| compound | space group | theory | calculated lowest direct bandgap [eV] |
|---|---|---|---|
| orthorhombic Mg10Si3O18H4 | Pnn2, #34 | rev-vdW-DF2 | 5.14 |